Calculated properties

We ran PBE+D3(BJ) on double perovskite Cs2AgInF6 [Fm-3m] and found that its unit cell volume is 764.8 Å³, its number of formula units Z is 4 and its volume per atom is 19.12 Å³. We ran r2SCANh on Rb4La4Ta6ReSbO28 [P1] and found that its unit cell volume is 668.4 Å³, its number of formula units Z is 1 and its volume per atom is 15.19 Å³.